Computed values

Calculations on ordered Sn₀.₅Si₀.₁₂₅Ge₀.₃₇₅ (space group Cm, No. 8) with DFT-PBEsol yield a unit-cell volume of 449.0 Å³ and a number of atoms in the cell of 16.
With DFT-r2SCAN, we obtain for HfZrSeS₅ (space group Pm, No. 6) a cell volume of 177.0 Å³ and a number of formula units Z of 1.
With BEEF-vdW, we obtain for Ta2NbN3 (space group P63/mmc) a cell volume V (Z = 2) of 131.7 Å³.
Calculations on RaSrYNbO6 (space group C2/c) with DFT-r2SCAN yield a conventional cell volume of 596.8 Å³ and a number of formula units Z of 4.
With r2SCAN+D3(BJ), we obtain for AgAsCO (space group P2₁/m, No. 11) a unit cell volume (Z = 2) of 163.4 Å³ and a volume per atom of 20.42 Å³.
Calculations on Ag₄ClI₃ (space group P3m1, No. 156) with PBE+D3(BJ) yield a conventional cell volume of 235.1 Å³ and a number of formula units Z of 1.
With DFT-PBEsol, we obtain for Au₃Ag₂In (space group P6̄m2, No. 187) a cell volume V of 106.3 Å³, a number of atoms in the cell of 6 and a volume per atom of 17.72 Å³.
With DFT-HSE06, we obtain for Ru₃GaC (space group Pm3̄m, No. 221) a volume of the unit cell (Z = 1) of 62.75 Å³.
Calculations on Sn4SSe3 (space group Cmmm) with DFT-PBEsol yield a unit cell volume (16 atoms) of 408.5 Å³.
Calculations on BaAg2 (space group P6/mmm) with DFT-PBEsol yield a unit cell volume of 84.66 Å³, a number of formula units Z of 1 and a volume per atom of 28.22 Å³.
Calculations on EuMnSbF (space group Pmmn) with DFT-r2SCAN yield a unit cell volume (8 atoms) of 170.9 Å³.
Calculations on ordered Ba₀.₅Sr₀.₅TiO₃ (space group P4/mmm, No. 123) with SevenNet-0 (machine-learned potential) yield a unit cell volume of 127.0 Å³ and a number of atoms in the cell of 10.
Calculations on 2H-TaSe₂ with r2SCAN+D3(BJ) yield a unit-cell volume (6 atoms) of 133.5 Å³.
With SCAN, we obtain for CaZnSSe (space group P6₃mc, No. 186) a unit cell volume of 214.0 Å³ and a number of formula units Z of 2.
With PET-OMat-S (machine-learned potential), we obtain for TiPdNi4 (space group F-43m) a volume of the conventional unit cell of 294.8 Å³ and a number of atoms in the cell of 24.
Calculations on Ti₄Mo (space group R3̄m, No. 166) with MACE-MPA-0 (machine-learned potential) yield a unit cell volume (hexagonal axes) of 248.8 Å³ and a number of atoms in the cell of 15.
Calculations on Sr₂RuZrO₆ (space group I4/m, No. 87) with DFT-PBE yield a volume of the conventional unit cell (20 atoms) of 265.8 Å³ and a volume per atom of 13.29 Å³.
With DFT-r2SCAN, we obtain for La₁₁Ir₄In₉ (space group Cmmm, No. 65) a conventional cell volume of 1340 Å³ and a number of formula units Z of 2.
Calculations on Mo₂AlSb₃ (space group P4̄m2, No. 115) with optB88-vdW yield a volume of the conventional unit cell of 120.1 Å³ and a number of formula units Z of 1.
Calculations on CuFeF6 (space group P2/c) with r2SCAN+U yield a unit-cell volume of 190.2 Å³ and a number of atoms in the cell of 16.
With DFT-HSE06, we obtain for Sr₂NiAl (space group R3m, No. 160) a cell volume (hexagonal axes) of 392.0 Å³ and a number of formula units Z of 3.
With r2SCAN+rVV10, we obtain for Y2MnTe7 (space group Cmcm) a unit cell volume (Z = 4) of 1214 Å³.
Calculations on NiAuIn (space group F4̄3m, No. 216) with DFT-HSE06 yield a volume of the conventional unit cell (Z = 4) of 218.4 Å³ and a volume per atom of 18.20 Å³.
Calculations on Pb₄SnTe₅ (space group C2/m, No. 12) with MACE-MPA-0 (machine-learned potential) yield a conventional cell volume (20 atoms) of 697.6 Å³ and a volume per atom of 34.88 Å³.
With PET-OMAD-S (machine-learned potential), we obtain for wurtzite SiGe (space group P6₃mc, No. 186) a unit cell volume of 84.76 Å³, a number of formula units Z of 2 and a volume per atom of 21.19 Å³.
Calculations on ordered CdSe₀.₂₅S₀.₇₅ (space group P4̄3m, No. 215) with PET-OMAD-S+D3(BJ) (machine-learned potential) yield a conventional cell volume (8 atoms) of 198.4 Å³.
With WC, we obtain for RuS₂ (space group P4₂/mnm, No. 136) a unit cell volume (Z = 2) of 103.2 Å³.
With PET-OMat-S (machine-learned potential), we obtain for RbRhTe₂ (space group R3̄m, No. 166) a unit-cell volume (hexagonal axes) of 361.6 Å³ and a number of atoms in the cell of 12.
With DFT-r2SCAN, we obtain for Sc₆Sn₂N (space group P3̄m1, No. 164) a conventional cell volume of 180.6 Å³ and a number of formula units Z of 1.
With DFT-r2SCAN, we obtain for Fe3AuN (space group Pm-3m) a cell volume of 58.61 Å³ and a number of atoms in the cell of 5.
With HISS, we obtain for In2Al4N3As3 (space group P3m1) a cell volume of 210.9 Å³ and a number of atoms in the cell of 12.
Calculations on Hg3As2BrCl (space group P1) with HSE06+D3 yield a cell volume V (Z = 1) of 212.5 Å³.